r²SCAN predicts that tetragonal MoPt5Cu4 (P4/mmm, #123) has an electronic density of states near the Fermi level (within about 0.4 eV) of 0.782 states/eV per atom. r2SCAN+rVV10 shifted to the HSE06 gap gives hexagonal ordered Ba0.5Ca0.5Se (P6_3/mmc, #194) a lowest photon energy with direct absorption coefficient α_dir ≥ 1 μm⁻¹ of 3.36 eV, a calculated absorption edge offset above E_g of 0.76 eV, a lowest photon energy with direct absorption coefficient α_dir ≥ 10 μm⁻¹ of 3.51 eV, an α_direct at λ = 589 nm of 0.00 per μm and a photovoltaic efficiency limit of a 0.5 μm film from direct optical transitions of 1.4 %. r²SCAN predicts that hexagonal La3AuGa3Ge2 (P-62m, #189) has a formation energy from the elements of -0.75 eV/atom. r²SCAN predicts that rhombohedral Sc8CTe4Se3 (R-3m, #166) has an average QTAIM charge of Sc of 1.57 e, an average QTAIM charge of C of -2.52 e, an average QTAIM charge of Te of -1.33 e and an average QTAIM charge of Se of -1.58 e. r²SCAN gives triclinic Tl3B3Se10 (P-1, #2) a m_h* at 13° from [1−10] of 1.2 m₀, a m_h* at 28° from [110] of 2.2 m₀ and an effective mass of holes at 8° to the c-axis of 3.3 m₀. GGA-PBEsol gives monoclinic MnFe4 (C2/m, #12) (+3.6% (001) biaxial strain) a largest Fe–ligand distance in the first coordination shell of 2.536 Å and a strain along the (001) plane normal of -2.041 %. r2SCAN+U shifted to the HSE06 gap predicts that trigonal Ba3YFe2O9 (P3m1, #156) has a n_⊥c (λ = 589 nm) of 2.17 and a refractive index for 589 nm light polarised parallel to the c-axis of 2.26. r²SCAN predicts that Ti6CuZn (P4/mmm) has an unscreened plasma frequency of 2.27 eV, an RMS Fermi velocity of 1.59 ×10⁵ m/s, a figure of merit ρ_0λ of 17.3 ×10⁻¹⁶ Ω m², a minimum plasma frequency of 2.04 eV, a maximum Drude plasma frequency of 2.37 eV and a resistivity × MFP along the best axis of 16.1 ×10⁻¹⁶ Ω m². r²SCAN gives tetragonal Ta4V13W2CrB16 (I4/m, #87) an atomic volume of 10.3 Å^3/atom. r²SCAN gives tetragonal BaCaAg (I4mm, #107) an average QTAIM charge of Ba of 0.86 e, an average QTAIM charge of Ca of 0.78 e and an average QTAIM charge of Ag of -1.64 e. r2SCAN+rVV10 shifted to the HSE06 gap gives triclinic dichloroquinacridone (P-1, #2) a refractive index at 589 nm for light polarized at 25° to a of 1.63, a principal refractive index at 589 nm (axis inclined 27° to c) of 2.69 and a refractive index for 589 nm light polarised at an angle of 19° to the b-axis of 3.66. r²SCAN gives hexagonal RhPdAs (P-62m, #189) (remark: metallic, and in good metals electrons carry most of the heat) a K/G of 3.47, a longitudinal sound velocity of 4.99 km/s, a shear sound velocity of 2.28 km/s, a mean acoustic wave velocity of 2.57 km/s, a Debye temperature of 311 K and a minimum lattice thermal conductivity κ_min of 0.88 W m-1 K-1. r²SCAN gives cubic Laves phase NpNi2 an avg. Bader vol. (Np) of 18.9 Å3 and an avg. Bader vol. (Ni) of 12.9 Å3. r²SCAN gives Nb3Pd2Te (I4/mmm) a crystal density of 8.49 g cm⁻³, an E_coh of 5.27 eV/atom and a total density of states (TDOS) at E_F of 0.64 per eV per atom. r2SCAN+rVV10 shifted to the HSE06 gap predicts that tetragonal K3OBr (P4/mbm, #127) has a RI (long-wavelength limit) of 1.64, an electronic dielectric constant of 2.70, a refractive index at a wavelength of 589 nm of 1.72, a long-wavelength refractive-index anisotropy of 0.001, a birefringence Δn at 589 nm of 0.001 and a lowest photon energy with direct absorption coefficient α_dir ≥ 1 μm⁻¹ of 2.25 eV. r2SCAN+rVV10 gives rhombohedral Ag3VSeS3 (R3m, #160) a root-mean-square displacement of sulfur along the c axis at 298 K of 0.165 Å and a u_rms,⊥c(S, 298 K) of 0.149 Å. HSE06+SOC gives electrons in SrYAgS3 (C2/m) a Seebeck coefficient at 300 K and a carrier concentration of 1e+18 cm⁻³ of -400 μV K⁻¹, a Seebeck coefficient at 300 K and a carrier concentration of 1e+19 cm⁻³ of -210 μV K⁻¹ and a Seebeck coefficient at 300 K and a carrier concentration of 1e+20 cm⁻³ of -68 μV K⁻¹. r2SCAN+rVV10 gives triclinic C19H11NO3 (P-1, #2) a distance between the nearest hydrogen and oxygen atoms of 0.98 Å, a distance between the nearest carbon and hydrogen atoms of 1.08 Å, a distance between the nearest carbon and oxygen atoms of 1.21 Å, a C–C nearest-neighbor distance of 1.37 Å and a distance between the nearest carbon and nitrogen atoms of 1.39 Å. r²SCAN gives amorphous As25Ge36Te39 (remark: a learned potential made the glass) an ε_s of 22.664. HSE gives a tri-α-PbO2-type zinc tantalate(131) slab (outermost layer 2 O, subsurface O, from the bulk band edges) a surface ionization potential of 8.74 eV. r2SCAN+rVV10 predicts that CdSe(10-10) [P6_3mc] covered by Sb2TeSe2(0001) [R3m] has a separation work of 0.24 J/m2, a shortest interfacial contact distance of 3.13 Å and an interfacial dipole shift of -0.48 eV. r²SCAN gives La2Ni3CuSb4 (P-4m2) a small-sphere absorption in water over the 400–700 nm range of 16 μm²/μm³ and a small-sphere absorption in water over the 700–1350 nm range of 6.8 μm²/μm³. r²SCAN gives monoclinic Na2MnInSe4 (P2/m, #10) a ρλ along the worst axis of 153 ×10⁻¹⁶ Ω m² and a transport spin polarization of 100 %. r²SCAN gives Sc3CO2 (Immm) a crystal density of 4.28 g cm⁻³, an energy relative to competing phases of -47 meV per atom, an E_coh of 6.79 eV/atom and a total density of states (TDOS) at E_F of 0.22 per eV per atom.